Calculated properties

Crystal; Symmetry; Theory; Result
Mo4S7Se; Pm; PET-OMAD-S+D3(BJ) (machine-learned potential); "cell volume V 199.0 Å³; number of formula units Z 1"
GeSeS; I41/acd; r²SCAN+rVV10; "cell volume V 2480 Å³; number of formula units Z 32"
Ga2GeSiO7; Cm; r2SCAN; "cell volume V 242.1 Å³; number of formula units Z 2"
HgAu2SiSe4; Pmn2_1; PBEsol; cell volume V (16 atoms) 394.0 Å³
Sn3AgCa; I4mm; HSE06; "cell volume V 275.5 Å³; number of formula units Z 2"
BaCs; Pm-3m; PBEsol; "cell volume V 151.6 Å³; number of formula units Z 1"
ScZrY2P2; Immm; r2SCAN; "cell volume V 250.4 Å³; number of formula units Z 2"
Cu2MnMgS4; I-42m; PET-OMat-S (machine-learned potential); "cell volume V 308.9 Å³; number of formula units Z 2"